Computed values

compound & symmetry & functional & result \\
\hline
Zn2SSe & P3m1 & Stillinger-Weber (force field) & unit cell volume 256.3 Å³; number of formula units Z 3; volume per atom 21.36 Å³ \\
NiAs-type AuSn & - & vdW-DF & unit cell volume (4 atoms) 104.7 Å³ \\
γ′-trinickel aluminide & - & MACE-MPA-0 (machine-learned potential) & unit cell volume (4 atoms) 45.17 Å³; volume per atom 11.29 Å³ \\
NbW$_{3}$ & Fm$\bar{3}$m & vdW-DF2 & unit cell volume (16 atoms) 279.1 Å³ \\
AgSc$_{15}$O$_{16}$(SeO$_{3}$)$_{8}$ & P1 & r²SCAN & unit cell volume 863.4 Å³; number of atoms in the cell 64; volume per atom 13.49 Å³ \\
La$_{2}$Co$_{2}$Pb & R$\bar{3}$m & HSE & unit cell volume (hexagonal axes, Z = 3) 450.0 Å³ \\
CoCuP & F-43m & LDA & unit cell volume (Z = 4) 140.8 Å³ \\
Mg$_{2}$AlTaN$_{4}$ & P2/c & r²SCAN & unit cell volume (Z = 2) 158.1 Å³; volume per atom 9.880 Å³ \\
CaCoGa2 & R-3m & r²SCAN & unit cell volume (hexagonal axes) 226.8 Å³; number of formula units Z 3 \\
Cs2AuAsCl6 & Fm-3m & GGA-PBE & unit cell volume (40 atoms) 1174 Å³ \\
tungsten phosphide & I4$_{1}$md & GGA-PBEsol & unit cell volume 114.3 Å³; number of atoms in the cell 8 \\
MgGa$_{2}$Si$_{2}$ & I4/mmm & HSE & unit cell volume (10 atoms) 188.4 Å³ \\